Computed values

RPBE predicts that a tetragonal ZnNiGeO4(001) slab in #91 (slab: large) has a RPBE adsorption energy of OH of 0.48 eV.